DFT results

According to r2SCAN meta-GGA, intermetallic TaNbPd2 (Pmma) (superlattice with a 1 + 1 repeat) has a density of 12.27 g/cm³, a mean distance to the nearest neighbour of 2.696 Å, a lattice constant a of 4.668 Å, a lattice constant b of 4.665 Å, a lattice constant c of 6.052 Å and a mean distance from Ta to its 14 nearest neighbours of 2.981 Å.
At the r2SCAN meta-GGA level, Au4GaSn2Sb (gold gallium tin antimonide) (P2/m) (remark: elastically unstable) shows a density of 11.4 g/cm³.
According to r2SCAN meta-GGA, KLaO2 (R-3m) has a density of 4.69 g/cm³ and a cohesive energy of 5.48 eV/atom. Measurements on KLaO2 (R-3m) find a density of 4.72 g/cm³ (α-NaFeO2 type, X-ray density).
At the r²SCAN+D3(BJ) level, BiSbAlS4I (Cm) shows a density of 5.060 g/cm³, a mean distance to the nearest neighbour of 2.562 Å, a lattice constant a of 12.02 Å, a lattice constant b of 3.771 Å, a lattice constant c of 9.885 Å and a β of the conventional cell of 116.2 °.
According to r²SCAN+rVV10, amorphous tantalum silicon hafnium oxide (Si/(Ta+Si+Hf) = 0.37, Hf/(Ta+Si+Hf) = 0.24) (remark: a learned potential made the glass) has a density of 5.755 g/cm³, a Young's modulus of 76.997 GPa, a mean coordination of the cations of 5.011, a mean bond length of 1.882 Å and a formation energy of -3.131 eV/atom.
According to r2SCAN meta-GGA, Mg31Ru32SnP32 (magnesium ruthenium tin phosphide) (Cm) has a density of 6.03 g/cm³, an energy above competing phases of 14 meV/atom, a cohesive energy of 4.49 eV/atom and a states at Fermi level of 0.39 per eV per atom.
According to r2SCAN meta-GGA, MgCuGe3N5 (P222_1) has a density of 5.08 g/cm³, an energy above competing phases of 191 meV/atom and a cohesive energy of 4.30 eV/atom.
According to r2SCAN meta-GGA, BaRh2Si (barium rhodium silicide) (R-3m) has a density of 7.217 g/cm³, a mean distance to the nearest neighbour of 2.668 Å, a lattice constant a of 4.121 Å and a mean distance from the Rh site to its 6 nearest neighbours of 2.558 Å.